First-principles data

Calculations on ZnScPdNi [F-43m] with r²SCAN-L yield an atomic volume of 14.9 Å^3/atom.

With HSE06+D3(BJ), we obtain for SO2 [P212121] (at 4 GPa) a minimum optical phonon frequency ω_min at the Γ point (imaginary modes negative) of 80.82 1/cm.